DFT results

| formula | space group | theory | result |
|---|---|---|---|
| CaPt3Al5 | Cmcm | r²SCAN | unit-cell volume 658.8 Å³; number of formula units Z 4 |
| Ag2HgGeS2TeSe | P1 | MACE-MPA-0 (machine-learned potential) | unit cell volume 215.3 Å³; number of formula units Z 1 |
| Nb2TiMo | Cmm2 | SCAN | cell volume V (8 atoms) 135.2 Å³ |
| Ti3NbCN3 | R3m | PBEsol | volume of the conventional unit cell (hexagonal axes) 234.1 Å³; number of atoms in the cell 24; volume per atom 9.755 Å³ |
| KLi2Ba3Cu2Po2Te6 | Cmm2 | r²SCAN | conventional cell volume 987.5 Å³; number of formula units Z 2 |
| RuI3 | P-31m | r²SCAN+D3(BJ) | conventional cell volume (Z = 2) 262.5 Å³ |
| LaYO3 | P3m1 | SevenNet-l3i5 (machine-learned potential) | conventional cell volume 76.53 Å³; number of formula units Z 1; volume per atom 15.31 Å³ |
| Cs2PdCl4 | P4/mmm | HSE06 | cell volume V 271.4 Å³; number of atoms in the cell 7; volume per atom 38.77 Å³ |
| NaInS2 | R-3m | r²SCAN | volume of the unit cell (hexagonal axes, Z = 3) 250.9 Å³ |
| MgCdTe2 | P-42_1m | r²SCAN+rVV10 | conventional cell volume 223.3 Å³; number of formula units Z 2; volume per atom 27.91 Å³ |
| ordered YCl1.5Br1.5 | Pm | PET-MAD-S 1.6 (machine-learned potential) | unit-cell volume (8 atoms) 231.0 Å³ |
| Pb2TiSnO6 | Pmm2 | SevenNet-l3i5 (machine-learned potential) | unit cell volume 137.9 Å³; number of formula units Z 1; volume per atom 13.79 Å³ |
| bcc Fe | - | PBEsol | unit cell volume 21.68 Å³; number of atoms in the cell 2; volume per atom 10.84 Å³ |
| In3PAsSb | Cm | SevenNet-0 (machine-learned potential) | cell volume V 367.1 Å³; number of atoms in the cell 12 |
| Na3ZnF6 | R3 | SevenNet-l3i5 (machine-learned potential) | unit cell volume (hexagonal axes, Z = 3) 409.7 Å³ |
| Ga4CO4 | Cmc2_1 | r²SCAN | cell volume (Z = 4) 492.0 Å³ |